formula & symmetry & method & flatness of the equilibrium crystal shape & surface area fraction of the dominant form on the equilibrium crystal shape [%] & mean specific surface energy of the Wulff polyhedron [J/m²] & E_f of a 5 nm nanoparticle [eV atom⁻¹] \\
\hline
CoAl₂F₉ & P3̄m1, no. 164 & r2SCAN & 1 & 50 & 0.704 & -3.186 \\